First-principles data

Cs₂BaZn₄Ga₄Sb₈O₃₂ (space group P1, no. 1) by r2SCAN → unit cell volume (51 atoms) 658.9 Å³
Ho₂Rh₃In (space group P3̄m1, no. 164) by r2SCAN → unit cell volume 219.5 Å³, number of atoms in the cell 12
Ga₂ZrO₅ (space group Cmcm, no. 63) by r2SCAN → unit cell volume (Z = 4) 386.6 Å³
Mg2NiCu3 (space group R-3m) by PET-OMat-S (machine-learned potential) → unit cell volume (hexagonal axes, 18 atoms) 252.7 Å³